Computed values

| Compound | Symmetry | Theory | Result |
|---|---|---|---|
| KNbO3 | Pm-3m | SevenNet-0+D3(BJ) (machine-learned potential) | unit-cell volume 65.72 Å³; number of atoms in the cell 5 |
| GaAlIn2S2Te2 | Pm | vdW-DF3-opt1 | unit-cell volume 204.8 Å³; number of formula units Z 1 |